[r2SCAN+rVV10] C26H22CuN8O12 (space group P-1): electrons per atom (filled shells, N 2p) = 3.7, band centre from the valence band top (filled shells, N 2p) = -5.95 eV, electrons per atom (filled shells, H 1s) = 0.6, band centre from the valence band top (filled shells, H 1s) = -7.26 eV
[r2SCAN meta-GGA] Al₄Pt₃RhLa₂ (space group P4̄m2, no. 115): electrons per atom (filled shells, La 5d) = 2.1, band centre from the Fermi level (filled shells, La 5d) = -2.69 eV, electrons per atom (filled shells, La 4f) = 0.2, band centre from the Fermi level (filled shells, La 4f) = -2.16 eV, electrons per atom (filled shells, Rh 4d) = 8.5, band centre from the Fermi level (filled shells, Rh 4d) = -2.74 eV
[r2SCAN+rVV10] C₁₀H₁₂N₂O₈S₂ (space group P1̄, no. 2): electrons per atom (filled shells, N 2p) = 3.5, band centre from the valence band top (filled shells, N 2p) = -6.20 eV, electrons per atom (filled shells, S 3p) = 1.3, band centre from the valence band top (filled shells, S 3p) = -5.76 eV
[r2SCAN+rVV10] ScYLa₂O (space group P4/mmm, no. 123): electrons per atom (filled shells, Sc 3d) = 1.5, band centre from the Fermi level (filled shells, Sc 3d) = -0.62 eV, electrons per atom (filled shells, O 2p) = 4.8, band centre from the Fermi level (filled shells, O 2p) = -5.11 eV
[r2SCAN+rVV10] SnSiP (space group Cmcm, no. 63): electrons per atom (filled shells, Sn 5s) = 1.7, band centre from the Fermi level (filled shells, Sn 5s) = -6.76 eV, electrons per atom (filled shells, Sn 5p) = 2.2, band centre from the Fermi level (filled shells, Sn 5p) = -3.73 eV, electrons per atom (filled shells, Si 3p) = 2.6, band centre from the Fermi level (filled shells, Si 3p) = -5.48 eV
[r2SCAN meta-GGA] Au₂PtSc (space group I4/mmm, no. 139): electrons per atom (filled shells, Sc 3d) = 1.9, band centre from the Fermi level (filled shells, Sc 3d) = -3.23 eV, electrons per atom (filled shells, Pt 5d) = 9.1, band centre from the Fermi level (filled shells, Pt 5d) = -3.31 eV, electrons per atom (filled shells, Au 5d) = 9.6, band centre from the Fermi level (filled shells, Au 5d) = -5.10 eV
[r2SCAN+rVV10] N₄H₁₈Te₂O₁₀F₆S₂ (space group P1, no. 1): electrons per atom (filled shells, N 2p) = 4.2, band centre from the valence band top (filled shells, N 2p) = -6.68 eV, electrons per atom (filled shells, H 1s) = 0.4, band centre from the valence band top (filled shells, H 1s) = -6.91 eV, electrons per atom (filled shells, Te 5s) = 1.6, band centre from the valence band top (filled shells, Te 5s) = -8.05 eV
[r2SCAN meta-GGA] BiPt₄Sr₂Sb₃ (space group P4̄m2, no. 115): electrons per atom (filled shells, Sb 5s) = 1.7, band centre from the Fermi level (filled shells, Sb 5s) = -9.99 eV, electrons per atom (filled shells, Sb 5p) = 3.6, band centre from the Fermi level (filled shells, Sb 5p) = -3.83 eV
[r2SCAN meta-GGA] Ag₄Y₃La (space group P4/mmm, no. 123): electrons per atom (filled shells, Ag 4d) = 9.7, band centre from the Fermi level (filled shells, Ag 4d) = -5.18 eV
[r2SCAN+rVV10] CH₈BLiN₂O (space group C2/c, no. 15): electrons per atom (filled shells, N 2p) = 4.2, band centre from the valence band top (filled shells, N 2p) = -4.63 eV, electrons per atom (filled shells, H 1s) = 0.8, band centre from the valence band top (filled shells, H 1s) = -3.82 eV
[r2SCAN meta-GGA] Cs2Ga2Sb2O7 (space group P-3m1): electrons per atom (filled shells, Cs 5p) = 5.9, band centre from the valence band top (filled shells, Cs 5p) = -6.54 eV, electrons per atom (filled shells, Ga 4s) = 0.5, band centre from the valence band top (filled shells, Ga 4s) = -5.44 eV, electrons per atom (filled shells, Ga 4p) = 0.8, band centre from the valence band top (filled shells, Ga 4p) = -3.07 eV
[r2SCAN meta-GGA] HfAuIn (space group I4/mmm): electrons per atom (filled shells, Hf 5d) = 3.0, band centre from the Fermi level (filled shells, Hf 5d) = -2.12 eV, electrons per atom (filled shells, Au 5d) = 9.5, band centre from the Fermi level (filled shells, Au 5d) = -5.40 eV, electrons per atom (filled shells, In 5s) = 1.2, band centre from the Fermi level (filled shells, In 5s) = -5.59 eV
[r2SCAN+U] BaFeSi4O10 (space group P4/ncc): electrons per atom (filled shells, Ba 5p) = 5.9, band centre from the valence band top (filled shells, Ba 5p) = -11.55 eV, electrons per atom (filled shells, Fe 3d) = 6.1, band centre from the valence band top (filled shells, Fe 3d) = -3.21 eV, electrons per atom (filled shells, Si 3p) = 0.9, band centre from the valence band top (filled shells, Si 3p) = -6.35 eV
[r2SCAN meta-GGA] TiLaSbO₆ (space group P312, no. 149): electrons per atom (filled shells, Sb 5s) = 0.7, band centre from the valence band top (filled shells, Sb 5s) = -6.98 eV, electrons per atom (filled shells, Sb 5p) = 1.0, band centre from the valence band top (filled shells, Sb 5p) = -4.01 eV, electrons per atom (filled shells, O 2p) = 4.9, band centre from the valence band top (filled shells, O 2p) = -1.70 eV
[r2SCAN meta-GGA] Pd₇ZrSb₂ (space group I4/mmm, no. 139): electrons per atom (filled shells, Sb 5p) = 3.3, band centre from the Fermi level (filled shells, Sb 5p) = -4.26 eV
[r2SCAN+rVV10] C₅H₅CoN₂S₂ (space group P2₁/c, no. 14): electrons per atom (filled shells, Co 3d) = 7.6, band centre from the valence band top (filled shells, Co 3d) = -1.20 eV, electrons per atom (filled shells, C 2p) = 2.8, band centre from the valence band top (filled shells, C 2p) = -5.02 eV, electrons per atom (filled shells, N 2p) = 3.7, band centre from the valence band top (filled shells, N 2p) = -3.07 eV
[r2SCAN+rVV10] PaTl₂K₃Se₆ (space group C2/m, no. 12): electrons per atom (filled shells, K 3p) = 6.0, band centre from the Fermi level (filled shells, K 3p) = -13.75 eV, electrons per atom (filled shells, Tl 6s) = 1.6, band centre from the Fermi level (filled shells, Tl 6s) = -4.80 eV, electrons per atom (filled shells, Tl 6p) = 1.3, electrons per atom (filled shells, Pa 6d) = 2.8
[r2SCAN meta-GGA] KCN (space group R3m, no. 160): electrons per atom (filled shells, K 3p) = 6.0, band centre from the valence band top (filled shells, K 3p) = -11.54 eV, electrons per atom (filled shells, C 2p) = 2.5, band centre from the valence band top (filled shells, C 2p) = -1.50 eV, electrons per atom (filled shells, N 2p) = 3.7, band centre from the valence band top (filled shells, N 2p) = -2.17 eV
[r2SCAN meta-GGA] Au₂Ca₄Ge (space group R3̄m, no. 166): electrons per atom (filled shells, Au 5d) = 9.8, band centre from the Fermi level (filled shells, Au 5d) = -4.90 eV, electrons per atom (filled shells, Ge 4s) = 1.8, band centre from the Fermi level (filled shells, Ge 4s) = -8.12 eV, electrons per atom (filled shells, Ge 4p) = 4.1, band centre from the Fermi level (filled shells, Ge 4p) = -1.74 eV
[r2SCAN meta-GGA] GaAu₂Sb (space group R3m, no. 160): electrons per atom (filled shells, Sb 5s) = 1.8, band centre from the Fermi level (filled shells, Sb 5s) = -9.21 eV, electrons per atom (filled shells, Sb 5p) = 3.3, band centre from the Fermi level (filled shells, Sb 5p) = -3.43 eV
[r2SCAN meta-GGA] Sn₄CuPd₃Y₂ (space group P4̄m2, no. 115): electrons per atom (filled shells, Y 4d) = 2.0, band centre from the Fermi level (filled shells, Y 4d) = -2.08 eV, electrons per atom (filled shells, Pd 4d) = 9.3, band centre from the Fermi level (filled shells, Pd 4d) = -3.59 eV, electrons per atom (filled shells, Cu 3d) = 9.7, band centre from the Fermi level (filled shells, Cu 3d) = -3.14 eV
[r2SCAN+rVV10] NaCa2ScCl8 (space group P2/m): electrons per atom (filled shells, Sc 3d) = 1.5, electrons per atom (filled shells, Cl 3p) = 5.7, band centre from the valence band top (filled shells, Cl 3p) = -1.24 eV
[r2SCAN+U] Mn₃Cr₂NbP₆O₂₄ (space group P1, no. 1): electrons per atom (filled shells, Mn 3d) = 5.1, band centre from the valence band top (filled shells, Mn 3d) = -2.64 eV, electrons per atom (filled shells, Cr 3d) = 4.0, band centre from the valence band top (filled shells, Cr 3d) = -3.92 eV, electrons per atom (filled shells, Nb 4d) = 2.5, band centre from the valence band top (filled shells, Nb 4d) = -6.54 eV
[r2SCAN meta-GGA] MnYb₂S₄ thiospinel: electrons per atom (filled shells, Yb 5d) = 1.9, electrons per atom (filled shells, Yb 4f) = 13.3, band centre from the Fermi level (filled shells, Yb 4f) = -1.55 eV, electrons per atom (filled shells, Mn 3d) = 5.3, band centre from the Fermi level (filled shells, Mn 3d) = -2.51 eV, electrons per atom (filled shells, S 3p) = 4.8
[r2SCAN meta-GGA] Zn₃Ru₂La₄ (space group C2/m, no. 12): electrons per atom (filled shells, La 5d) = 2.4, band centre from the Fermi level (filled shells, La 5d) = -1.75 eV, electrons per atom (filled shells, La 4f) = 0.2, band centre from the Fermi level (filled shells, La 4f) = -1.45 eV, electrons per atom (filled shells, Ru 4d) = 7.6, band centre from the Fermi level (filled shells, Ru 4d) = -2.00 eV
[r2SCAN meta-GGA] Zr₂ScSi₂ (space group P4/mbm, no. 127): electrons per atom (filled shells, Sc 3d) = 1.8, band centre from the Fermi level (filled shells, Sc 3d) = -1.33 eV, electrons per atom (filled shells, Zr 4d) = 3.2, band centre from the Fermi level (filled shells, Zr 4d) = -1.86 eV, electrons per atom (filled shells, Si 3p) = 3.0, band centre from the Fermi level (filled shells, Si 3p) = -2.88 eV
[r2SCAN meta-GGA] Fe₂Dy₂Si₂C (space group C2/m, no. 12): electrons per atom (filled shells, Dy 5d) = 2.2, electrons per atom (filled shells, Fe 3d) = 6.9, band centre from the Fermi level (filled shells, Fe 3d) = -2.38 eV, electrons per atom (filled shells, Si 3p) = 3.0, band centre from the Fermi level (filled shells, Si 3p) = -3.15 eV, electrons per atom (filled shells, C 2p) = 3.2
[r2SCAN+U] TlU(PO4)2 (space group P-3m1): electrons per atom (filled shells, Tl 6s) = 1.9, band centre from the valence band top (filled shells, Tl 6s) = -2.10 eV, electrons per atom (filled shells, Tl 6p) = 0.3, band centre from the valence band top (filled shells, Tl 6p) = -2.38 eV, electrons per atom (filled shells, U 6d) = 1.6, band centre from the valence band top (filled shells, U 6d) = -4.46 eV
[r2SCAN meta-GGA] SnInSc₆ (space group P4/mmm, no. 123): electrons per atom (filled shells, Sc 3d) = 1.9, band centre from the Fermi level (filled shells, Sc 3d) = -1.16 eV, electrons per atom (filled shells, In 5s) = 1.2, band centre from the Fermi level (filled shells, In 5s) = -5.90 eV, electrons per atom (filled shells, In 5p) = 2.9, band centre from the Fermi level (filled shells, In 5p) = -1.90 eV
[r2SCAN+U] TiCaF₅ (space group C2/c, no. 15): electrons per atom (filled shells, Ti 3d) = 1.9, band centre from the valence band top (filled shells, Ti 3d) = -3.51 eV, electrons per atom (filled shells, F 2p) = 5.7, band centre from the valence band top (filled shells, F 2p) = -5.54 eV
[r2SCAN meta-GGA] Bi₂Pd₉Fe (space group P4/mmm, no. 123): electrons per atom (filled shells, Bi 6p) = 3.0, band centre from the Fermi level (filled shells, Bi 6p) = -4.69 eV
[r2SCAN meta-GGA] YGdO₂S (space group P3m1, no. 156): electrons per atom (filled shells, Gd 5d) = 1.4, band centre from the valence band top (filled shells, Gd 5d) = -2.85 eV, electrons per atom (filled shells, Gd 4f) = 7.1, band centre from the valence band top (filled shells, Gd 4f) = -3.02 eV, electrons per atom (filled shells, Y 4d) = 1.4, band centre from the valence band top (filled shells, Y 4d) = -2.80 eV